DFT results

orthorhombic CaBi2O(BO3)2 [Pnma, No. 62], Si_B by the study of a defect in HSE06 (with r²SCAN+rVV10's lattice and size correction) → defect's acceptor level by HSE06, above the valence-band top 3.42 eV, defect's deepest level by HSE06, from the nearer band edge 1.03 eV, dopant donor level below the conduction-band bottom, by HSE06 1.03 eV